First-principles data

According to DFT (r2SCAN), amorphous Ni56Y36Si8 (remark: a learned potential made the glass) has a material density of 6.398 g/cc and a ΔEf of -0.375 eV atom⁻¹.